First-principles data

Hg2TeS (I-42d) was studied in r2SCAN+rVV10, where its magnetic moment equals 0.00 μB per formula unit.

Sr2TaVO7 (Cmcm) was studied in PBE+U, where its magnetic moment equals 0.00 μB per formula unit.

Within r2SCAN+rVV10, AgSnTe2 (silver tin telluride) (P4/mmm, No. 123) is found to have a magnetic moment of 0.00 μB per formula unit.

Within r2SCAN, Sc4Zn (I4/mmm) is found to have a magnetic moment of 2.74 μB per formula unit.

Within r2SCAN, ScPd2In2 (P-3m1) is found to have a magnetic moment of 0.00 μB per formula unit.

LiZn4As3 (lithium zinc arsenide) (R-3m, No. 166) was studied in PBE, where its magnetic moment equals 0.00 μB per formula unit.

the Hf-Mn-Zn compound Hf5Mn4Zn (P4/mmm, No. 123) was studied in r2SCAN, where its magnetic moment equals 5.41 μB per formula unit.

iron(III) oxide (Fe2O3) (Ia-3, No. 206) was studied in OFR2 (remark: other calculations of this phase find no net moment), where its magnetic moment equals 7.95 μB per formula unit.

Within r2SCAN+U, Bi7Fe3Ti3O21 (bismuth iron titanium oxide) (Cm, No. 8) is found to have a magnetic moment of 0.00 μB per formula unit.

Within HSE06, the Y-Ti-In compound Y2TiIn2 (Immm, No. 71) (remark: another spin order may be lower) is found to have a magnetic moment of 2.23 μB per formula unit.

Within LDA, Li3RhO4 (lithium rhodium oxide) (Cmmm, No. 65) is found to have a magnetic moment of 0.00 μB per formula unit.

Within PBEsol, the Ru-Ir-Co-Ni compound Ru2IrCo3Ni2 (Pmmm, No. 47) (remark: another spin order may be lower) is found to have a magnetic moment of 5.53 μB per formula unit.

Within r2SCAN+rVV10, NaSnC4 (sodium tin carbide) (P-3m1, No. 164) is found to have a magnetic moment of 0.00 μB per formula unit.

MgGd3AlS7 (magnesium gadolinium aluminum sulfide) (P63, No. 173) was studied in PBE+U (remark: other calculations of this phase find no net moment), where its magnetic moment equals 21.0 μB per formula unit.

Within r2SCAN, titanium monoselenide (TiSe) (Pnma, No. 62) is found to have a magnetic moment of 0.00 μB per formula unit.

Within r2SCAN, MgB2O4 (Pbcn) is found to have a magnetic moment of 0.00 μB per formula unit.